Calculated properties

According to PBEsol, Ti4TaMo3Al2 in P4mm, #99 has a conventional cell volume (10 atoms) of 158.1 Å³ and a volume per atom of 15.81 Å³.

According to PBEsol, SnWO5 in I4mm, #107 has a volume of the conventional unit cell of 259.4 Å³ and a number of atoms in the cell of 14.